Computed values

triclinic C₂CaNi [#1]
functional: GGA-PBE
magnetic moment: 0.00 μB per formula unit